Formula	Symmetry	Case	Theory	Result
baddeleyite (zirconium(IV) oxide)	-	Ba$_\text{Zr}$	r2SCAN	metastable transition level ε(-/2-) measured from the VBM 0.82 eV
β-Ga2O3	C2/m	Li on Ga's site next to S on O's site	HSE06	metastable acceptor ionization energy (0/-) 2.55 eV; metastable transition level ε(0/-) measured down from the CBM 1.63 eV; metastable transition level ε(-/2-) measured from the VBM 2.53 eV; metastable transition level ε(-/2-) measured down from the CBM 1.66 eV